DFT results

LiRaPt2Al2 (P63/mmc) / r²SCAN+rVV10 / net magnetic moment 0.00 μB/formula unit
tetragonal LiSc4O5 (No. 87) / r²SCAN+rVV10 / net magnetic moment 0.00 μB/formula unit